Formula; Space group; Theory; Unit-cell volume (4 atoms) [Å³]
Ca2NF; #164; SevenNet-0+D3(BJ) (machine-learned potential); 62.00